First-principles data

HSE06+D3(BJ) run on C₁₂H₁₆NiO₂S₈ (P1̄) finished: volume of the conventional unit cell (39 atoms) = 466.1 Å³
r²SCAN run on GaO₇SbY₂ (Imma) finished: volume of the conventional unit cell (44 atoms) = 528.9 Å³